Computed values

| Crystal | Symmetry | Method | Result |
|---|---|---|---|
| Ti2CoNi | Fm-3m | DFT (r2SCAN) | conventional cell volume (Z = 4) 214.4 Å³; volume per atom 13.40 Å³ |
| Ba₂Zn₄Si₃Ge | Amm2 | MACE-MPA-0 (machine-learned potential) | conventional cell volume (20 atoms) 429.8 Å³ |
| FeCo3Pd2 | P-3m1 | EAM (force field) | conventional cell volume 75.93 Å³; number of formula units Z 1; volume per atom 12.65 Å³ |
| NaCuZrS₃ | Cmcm | DFT (r2SCAN) | conventional cell volume 469.9 Å³; number of formula units Z 4; volume per atom 19.58 Å³ |
| C₂H₆Cd | P2₁/c | DFT (LDA) | conventional cell volume 327.6 Å³; number of formula units Z 4 |
| ScTaO₄ | C2/m | r²SCAN+D3(BJ)-ATM | conventional cell volume (Z = 4) 326.4 Å³ |
| YScIn₂N₄ | P2/m | DFT (LDA) | conventional cell volume 98.85 Å³; number of atoms in the cell 8 |
| Zn₃S₂Se | Cmc2₁ | SevenNet-l3i5 (machine-learned potential) | conventional cell volume 513.4 Å³; number of formula units Z 4 |
| Au₂AgCu | Cmmm | DFT (r2SCAN) | conventional cell volume (8 atoms) 128.5 Å³ |
| Pt₂B | Pnnm | mBEEF | conventional cell volume 76.01 Å³; number of atoms in the cell 6 |
| InAlNSb | P3m1 | PET-OMAD-S (machine-learned potential) | conventional cell volume (4 atoms) 85.55 Å³; volume per atom 21.39 Å³ |
| ZnIrBr₆ | P3 | PET-OMAD-S (machine-learned potential) | conventional cell volume 613.0 Å³; number of formula units Z 3; volume per atom 25.54 Å³ |